| compound | symmetry | system | method | remark | peak relaxation-time-normalized power factor at room temperature [×10¹⁰ W/(m K² s)] | peak relaxation-time-normalized power factor at 600 K [×10¹⁰ W/(m K² s)] | peak relaxation-time-normalized power factor at 900 K [×10¹⁰ W/(m K² s)] |
|---|---|---|---|---|---|---|---|
| Ag2ZnGeTe4 | I-4 | electrons | r2SCAN with spin–orbit coupling | The undoped crystal's own electrons and holes change the coefficient by 10 μV/K or more up to 10¹⁸ per cm³ at 600 K and up to 10¹⁹ at 900 K, and the second set's often at heavier doping and lower temperature too. Those values hang on the gap, and on giving electrons and holes the same relaxation time. r2SCAN usually makes a gap too narrow. HSE06 gives these bands a gap of 0.72 eV | 5.0 | 14 | 23 |